DFT results

We ran PBEsol on Si: the Si(001) surface with 1 C and 2 O added, structure cc2365 and found that its total energy change from the initial state is -0.11 eV.